Calculated properties

Calculations on PbTi(PO4)2 (space group C2/c) with r2SCAN meta-GGA yield a CBM effective mass of 4.20 m_0.
Calculations on monoclinic ordered CdPbAs1.5P0.5 (space group No. 5) with r2SCAN+rVV10 yield a total magnetic moment per atom of 0.00 μB per atom.
With r2SCAN meta-GGA, we obtain for K2PbSTe (space group P21/m) a static dielectric constant κ of 9.3.
With r2SCAN with HSE06 band edges, we obtain for Ge on Ga's site in AgGaGeS4 (space group I-4) (in the growth that favours it most) a ΔHf (EF = E_VBM + Eg/2) of 0.34 eV.
Calculations on monoclinic C26H16Te2 (space group No. 14) with rVV10 yield an average volume per atom of 10.8 Å³ per atom.
With r2SCAN+SOC, we obtain for LaIr2Al2 (space group I4/mmm) a formation energy per atom of -0.89 eV/atom.
With r2SCAN meta-GGA, we obtain for wurtzite ZnSe a Kurtz–Perry effective second-harmonic generation coefficient dKP of 12.0 pm/V, a maximum second-order NLO coefficient d for co-polarized fundamental and SH waves of 24.8 pm/V and a Miller's rule coefficient Δ of 0.081 pm/V.
Calculations on tetragonal CoPt4 (space group No. 87) with r2SCAN meta-GGA yield a lightness (L*) of 86, a redness (a*) of -1, a CIELAB b* (+ yellow, − blue) of 2 and a CIE 1976 a,b chroma of 2.
With r2SCAN meta-GGA, we obtain for monoclinic Nb2VW8 (space group No. 12) an elastic tensor component C11 of 473 GPa, an elastic tensor component C12 of 180 GPa, an elastic tensor component C13 of 185 GPa, an elastic tensor component C22 of 480 GPa, an elastic tensor component C23 of 180 GPa and an elastic tensor component C33 of 470 GPa.
Calculations on CaMg5In2 (space group Immm) with r2SCAN meta-GGA yield a ρλ along the worst axis of 27.0 ×10⁻¹⁶ Ω m².
With r2SCAN+D3(BJ), we obtain for Ga2TeSe (space group P-6m2) (+2.4% uniaxial strain along [11-20]) a lowest zone-center optical phonon frequency (negative if imaginary) of 17.30 cm-1.
With HSE06 hybrid DFT, we obtain for the (110) face of monoclinic Y2NiF8 (space group No. 12) (11.0-Å-thick slab) a total magnetic moment per atom of 0.18 μB per atom.